DFT results

At the r²SCAN level, Y3ZnGa3Sn2 (P-62m) shows a computed E_g of 0.00 eV.
According to HSE, HgGa4Sb4Te (Cm) has a computed E_g of 0.62 eV.
At the r²SCAN level, Eu2Pt2In (C2/c) shows a Drude plasma frequency of 2.25 eV, a √⟨v_F²⟩ of 2.71 ×10⁵ m/s, a ρ·λ of 30.7 ×10⁻¹⁶ Ω m², a lowest plasma frequency ω_p of 1.94 eV, a ħω_p (max) of 2.73 eV and a figure of merit ρλ along the optimal transport axis of 22.9 ×10⁻¹⁶ Ω m².
According to GGA-PBEsol, Gd3GaO (Pm-3m) (-1.2% uniaxial strain parallel to [001]) (remark: not the ground state) has a lowest q = 0 optical phonon frequency ν_opt (minus sign if imaginary) of 95.27 1/cm.
According to r²SCAN+U, Na2Cu3Ge4O12 (P-1) has an E_VBM − E_VBM(opposite spin) of 0.24 eV and a width of the fully spin-polarized energy window above the CBM of 0.07 eV.
According to r²SCAN, MgTaN2 (P4/mmm) (remark: metallic, and in good metals electrons carry most of the heat) has an electronic thermal conductivity at 300 K from the Wiedemann–Franz law (PBEsol) of 59 W m⁻¹ K⁻¹, a Pugh's ratio B/G of 1.38, a speed of longitudinal sound waves of 7.55 km s⁻¹, a transverse sound velocity of 4.59 km s⁻¹, an average sound velocity of 5.07 km s⁻¹, a T_D of 697 K and a minimum lattice thermal conductivity κ_min of 2.0 W m⁻¹ K⁻¹.
According to GGA-PBEsol, TaNb5 (Cmmm) has a bulk elastic modulus of 187 GPa.
At the r²SCAN+rVV10 level, Na2PbHgCl6 (R3) shows an electron DOS effective mass of 2.6 m0, a conduction band effective density of states N_c at 300 K of 1e+20 cm⁻³, an energy distance from the lowest conduction band to the next of 1.98 eV, a hole effective mass of 1.9 m0, a density-of-states mass m_d* for holes of 4.6 m0 and an effective valence band density of states (300 K) of 2.4e+20 cm⁻³.
At the r²SCAN level, SmCuO2 (R-3m) shows a Pugh's ratio B/G of 3.92, a speed of longitudinal sound waves of 5.15 km s⁻¹, a transverse sound velocity of 2.25 km s⁻¹, an average sound velocity of 2.54 km s⁻¹, a T_D of 297 K and a minimum lattice thermal conductivity κ_min of 0.83 W m⁻¹ K⁻¹.
At the r²SCAN level, BiCdS2Br (C2/m) shows a Fröhlich coupling constant α for electrons of 1.93, a conduction-band polaron binding energy of 45 meV, a Fröhlich polaron coupling constant for holes of 2.57, a binding energy of the hole polaron of 61 meV, a polaron mass for holes of 1.7 m0 and an averaged LO-phonon energy E_LO of 23 meV.
According to r²SCAN+rVV10 with HSE06 band edges, a Sn-for-In substitution in AgIn2PSe2 (I-4m2) (in the growth environment that most promotes this defect) has an E_f(q = +1, E_F = E_VBM) of 0.12 eV, an E_f(q = 0, E_F = E_VBM) of 0.96 eV and an E_f(q = -1, E_F = E_VBM) of 2.38 eV.
At the r²SCAN+rVV10 shifted to the HSE06 gap level, CuIn5Te8 (C2) shows a n_∞ of 3.08, an ion-clamped dielectric constant of 9.50, a n at 589 nm of 3.85, a birefringence in the long-wavelength limit of 0.073, an optical birefringence at 589 nm of 0.080 and a direct absorption onset at α = 1 μm⁻¹ of 1.53 eV.
At the r²SCAN+rVV10 level, C22H44N2O4 (P-1) shows a H–N nearest-neighbor distance of 1.02 Å, a C–H nearest-neighbor distance of 1.09 Å and a C–O nearest-neighbor distance of 1.23 Å.
At the r²SCAN level, Tl6TeO6(10-11) surface (R-3) (outermost layer Tl, subsurface TlO, from the bulk band edges) shows a surface electron affinity (EA) of 2.74 eV.
According to r²SCAN, ScV6Ge6(20-21) surface (P6/mmm) has a surface energy per unit area of 2.05 J/m2.
According to r²SCAN+U, Co3Fe4(PO4)6 (P-1) has a shear modulus of 59.5 GPa, a modulus of elasticity of 154 GPa, a Poisson's ratio σ of 0.29, a D_calc of 3.93 g cm⁻³, a bulk modulus (K) of 121 GPa and an elastic anisotropy (universal index) of 0.27.
According to rVV10, a Mn-for-Te substitution (site 3 of 3) in α-As2Te3 (1 in every 18 substituted) (remark: doubtful: the moment doesn't fit the electron count, so bands are partly filled on this k-mesh) has a total magnetic moment per cell of 3.763 μB and a highest spin magnetic moment among all atomic sites of 3.690 μB.
At the r²SCAN+rVV10 level, a tetragonal Li2CN2(100)/tetragonal SnO2(110) junction shows an ideal work of separation (W_sep) of 1.13 J/m2, a minimum interfacial distance of 2.05 Å and an interface dipole potential step ΔV of -1.60 eV.
At the r²SCAN level, Sc2PtAuGa4 (Amm2) shows a d_NN(Ga–Ga) of 2.54 Å, a Pt–Ga nearest-neighbor distance of 2.56 Å, an Au–Ga nearest-neighbor distance of 2.60 Å, a Sc–Pt nearest-neighbor distance of 2.82 Å and a Sc–Au nearest-neighbor distance of 2.85 Å.
According to r²SCAN+rVV10, amorphous Sb31Ge7S50Se12 (remark: a learned potential made the glass) has an electronic dielectric constant of 7.30 and a total static dielectric constant of 17.1.
At the r²SCAN+rVV10 level, a rhombohedral CaCN2(01-12)/hexagonal GaN(11-20) junction shows an ideal work of separation (W_sep) of 0.83 J/m2, a minimum interfacial distance of 2.04 Å and an interface dipole potential step ΔV of -0.85 eV.
At the HSE level, Ga2SbSe4 (I4/m) shows a lowest q = 0 optical phonon frequency ν_opt (minus sign if imaginary) of -59.78 1/cm.
According to r²SCAN with HSE06 band edges, O vacancy in Ca2VO4Cl (Pbcm) (site 8e at 0.46 0.23 0.62) (remark: further charges may be stable) has an ε(2+/+) − E_v of 2.59 eV, an E_c − ε(2+/+) of 2.34 eV, an ε(+/0) − E_v of 3.33 eV and an E_c − ε(+/0) of 1.60 eV.
At the r²SCAN shifted to the HSE06 gap level, RbVO(SO4)2 (P212121) shows a real part of the refractive index for E ∥ a at 589 nm of 1.93, a refractive index n_b at 589 nm of 1.79 and a refractive index for 589 nm light polarised parallel to the c-axis of 1.84.